Simulation summary

## Y3SbO3 (C2/m)
r2SCAN results
50 K vibrational entropy: 16.8 J/(mol K)
100 K vibrational entropy: 57.4 J/(mol K)
200 K vibrational entropy: 131.6 J/(mol K)
298 K vibrational entropy: 188.3 J/(mol K)
600 K vibrational entropy: 301.0 J/(mol K)
1000 K vibrational entropy: 387.8 J/(mol K)

## BiI2Br (C2/m)
r2SCAN+rVV10 results
50 K vibrational entropy: 58.0 J/(mol K)
100 K vibrational entropy: 112.4 J/(mol K)
200 K vibrational entropy: 176.8 J/(mol K)
298 K vibrational entropy: 216.0 J/(mol K)
600 K vibrational entropy: 285.2 J/(mol K)
1000 K vibrational entropy: 336.0 J/(mol K)

## YCuSb2 (P4/nmm)
r2SCAN results
50 K vibrational entropy: 24.8 J/(mol K)
100 K vibrational entropy: 68.4 J/(mol K)
200 K vibrational entropy: 128.8 J/(mol K)
298 K vibrational entropy: 167.2 J/(mol K)
600 K vibrational entropy: 235.6 J/(mol K)
1000 K vibrational entropy: 286.4 J/(mol K)

## K2SO4 (Pnma)
r2SCAN results
50 K vibrational entropy: 19.6 J/(mol K)
100 K vibrational entropy: 62.3 J/(mol K)
200 K vibrational entropy: 127.4 J/(mol K)
298 K vibrational entropy: 173.6 J/(mol K)
600 K vibrational entropy: 272.3 J/(mol K)
1000 K vibrational entropy: 354.9 J/(mol K)
measured: standard entropy = 176 J/(mol K) (arcanite)

## Li2B2S5 (Cmcm)
r2SCAN results
50 K vibrational entropy: 20.7 J/(mol K)
100 K vibrational entropy: 62.1 J/(mol K)
200 K vibrational entropy: 142.2 J/(mol K)
298 K vibrational entropy: 206.1 J/(mol K)
600 K vibrational entropy: 341.1 J/(mol K)
1000 K vibrational entropy: 450.0 J/(mol K)

## InGaO3 (R-3)
r2SCAN results
50 K vibrational entropy: 5.0 J/(mol K)
100 K vibrational entropy: 20.5 J/(mol K)
200 K vibrational entropy: 59.5 J/(mol K)
298 K vibrational entropy: 94.0 J/(mol K)
600 K vibrational entropy: 169.0 J/(mol K)
1000 K vibrational entropy: 230.0 J/(mol K)

## pyrochlore terbium stannate (Tb2Sn2O7)
r2SCAN results
50 K vibrational entropy: 16 J/(mol K)
100 K vibrational entropy: 59 J/(mol K)
200 K vibrational entropy: 151 J/(mol K)
298 K vibrational entropy: 228 J/(mol K)
600 K vibrational entropy: 394 J/(mol K)
1000 K vibrational entropy: 528 J/(mol K)

## Ba2BiVO6 (Cmc21)
r2SCAN results
50 K vibrational entropy: 41 J/(mol K)
100 K vibrational entropy: 101 J/(mol K)
200 K vibrational entropy: 201 J/(mol K)
298 K vibrational entropy: 277 J/(mol K)
600 K vibrational entropy: 431 J/(mol K)
1000 K vibrational entropy: 553 J/(mol K)